Computed values

We ran r2SCAN meta-GGA on RbClF6 (R-3m) (on the lattice of RbBrF6) and found that its static dielectric constant is 10. We ran r²SCAN with HSE06 band edges on a Ga-site vacancy in CuAuGa$_{2}$O$_{4}$ (P$\bar{6}$m2, #187) (in the growth environment that most promotes this defect) and found that its formation energy with Fermi level in mid gap is 2.16 eV. We ran r2SCAN meta-GGA on RhCuAg4 (Pmmm) and found that its longitudinal speed of sound in a polycrystal is 4.098 km/s, its transverse speed of sound in a polycrystal is 1.867 km/s and its elastic Debye temperature is 249.9 K. When Sc$_{5}$P$_{4}$S (I4/m, #87) is calculated with r2SCAN meta-GGA, the unscreened plasma energy of free electrons is 3.71 eV, the least unscreened plasma energy over polarisations is 3.66 eV, the lowest plasmon is 0.97 eV, the width of clear window above plasmon is 0.00 eV, the sunlight absorbed by an opaque piece is 61 % and the daylight through a 10 nm film is 37 %. When a Ga antisite on the Cu site in AgCuGa$_{2}$Se$_{4}$ (I$\bar{4}$, #82) (in the growth environment that most promotes this defect) is calculated with r²SCAN with HSE06 band edges (remark: further charges may be stable), the formation energy with Fermi level at valence band top (charge +2) is -0.51 eV, the formation energy with Fermi level at valence band top (charge +1) is 0.55 eV and the formation energy with Fermi level at valence band top (charge 0) is 1.61 eV. When Sr$_{2}$CaRuO$_{6}$ (P2$_{1}$/c, #14) is calculated with r2SCAN meta-GGA, the formation energy is -2.4 eV per atom. We ran r2SCAN meta-GGA on ordered Fe$_{5}$Co$_{6}$Al$_{0.5}$In$_{0.5}$ (C2/m, #12) and found that its formation energy is -0.2 eV per atom. When RbSrPSe4 (P21/m) is calculated with r²SCAN+rVV10 shifted to the HSE06 gap, the refractive index at long wavelengths is 2.19, the electronic permittivity is 4.81, the refractive index at 589 nm is 2.31, the birefringence at long wavelengths is 0.071, the birefringence at 589 nm is 0.095 and the onset of direct absorption at 1 per μm is 2.92 eV. When Ga-site Ge in Mg$_{9}$InGa$_{2}$ (P4/mmm, #123) (Ge doping level: 25%) is calculated with DFT (PBEsol), the density of states within about 0.4 eV of the Fermi level is 0.388 states/eV per atom. We ran SevenNet-0 (machine-learned potential) on SrYGa$_{4}$ (I$\bar{4}$m2, #119) and found that its elastic constant C44 is 11.98 GPa, its Poisson's ratio (Hill average) is 0.386, its longitudinal speed of sound in a polycrystal is 3.581 km/s, its transverse speed of sound in a polycrystal is 1.542 km/s and its elastic Debye temperature is 181.4 K. When Ag₃IrCl₆F₂ (C2/m, monoclinic) is calculated with r2SCAN meta-GGA, the site moments (Ir) is 0.41 μB and the site moments (F) is 0.14 μB. When a (11$\bar{2}$0)-oriented Sr$_{4}$BiO$_{6}$ surface (R$\bar{3}$c, #167) (outermost layer a half-occupied layer of Sr$_{2}$Bi$_{2}$, subsurface 2 O) is calculated with r2SCAN meta-GGA, the outer atoms move out from slab middle (Sr) is -0.09 Å and the outer atoms move out from slab middle (Bi) is -0.09 Å. We ran optB88-vdW on Fe-site Ru (site 3 of 5) in Fe$_{5}$Co$_{3}$Pt$_{8}$ (Pm, #6) (1 of 10 replaced) and found that its density of states within about 0.4 eV of the Fermi level is 0.955 states/eV per atom, its spin polarisation near the Fermi level is -40.93 %, its net spin moment of the cell is 43.52 μB and its largest spin moment on one atom is 3.053 μB. When ordered Cu$_{2}$Br$_{0.5}$Cl$_{2.5}$ (Pmmn, #59) is calculated with r²SCAN shifted to the HSE06 gap, the refractive index at 589 nm (along a) is 1.34, the refractive index at 589 nm (along b) is 1.12 and the refractive index at 589 nm (along c) is 0.94. When amorphous Ni60B25Fe15 is calculated with r2SCAN meta-GGA (remark: a learned potential made the glass), the harmonic heat capacity (100 K) is 0.230 J/(g K), the harmonic heat capacity (150 K) is 0.330 J/(g K), the harmonic heat capacity (200 K) is 0.392 J/(g K), the harmonic heat capacity (250 K) is 0.432 J/(g K), the harmonic heat capacity (300 K) is 0.458 J/(g K) and the harmonic heat capacity (400 K) is 0.488 J/(g K). We ran HSE06 hybrid DFT on KCoUSe$_{3}$ (Cmcm, #63) and found that its computed least direct gap is 1.72 eV. We ran GFN1-xTB (tight binding) on a neutral S-site vacancy (site 1 of 7) in NbW$_{3}$S$_{7}$Te (P3m1, #156) (36-site supercell) and found that its density of states within about 0.4 eV of the Fermi level is 0.300 states/eV per atom. We ran HSE06 hybrid DFT on a (100)-oriented YAg$_{3}$P$_{2}$S$_{8}$ surface (C2/c, #15) (outermost layer S, subsurface Ag, S and S, from the bulk band edges) and found that its surface ionization energy is 6.5 eV. When CaLaRhCu (Amm2, #38) is calculated with r2SCAN meta-GGA (remark: without LO-TO splitting), the highest zone-center phonon frequency is 183 cm⁻¹. We ran r2SCAN meta-GGA on WNiRu (P2$_{1}$/m, #11) and found that its net magnetic moment is 0.0 μB per atom. We ran r2SCAN meta-GGA on cubic perovskite KMgH$_{3}$ and found that its elastic constant (C11) is 72.5 GPa, its elastic constant (C12) is 20.0 GPa and its elastic constant (C44) is 42.3 GPa. We ran r2SCAN meta-GGA on SrMgAgSn$_{2}$ (I$\bar{4}$m2, #119) and found that its permittivity at 633 nm (ε1) is 3.8 and its permittivity at 633 nm (ε2) is 16. We ran r2SCAN meta-GGA on BaCu2S2 (I41/amd) and found that its bulk modulus is 42 GPa. We ran PET-OMAD-S (machine-learned potential) on HfPdPtAu (F222, #22) and found that its highest zone-centre vibration of the computed cell is 177.2 cm⁻¹ and its energy of mixing from HfPd2Au and HfPt2Au in the I4/mmm structure is -7.780 meV/atom.